KYGeS4 (space group P21) by r2SCAN+rVV10 and r2SCAN -> single-crystal elastic constant C11 81.5 GPa, single-crystal elastic constant C12 15.4 GPa, single-crystal elastic constant C13 13.3 GPa, single-crystal elastic constant C22 75.2 GPa, single-crystal elastic constant C23 10.2 GPa, single-crystal elastic constant C33 43.0 GPa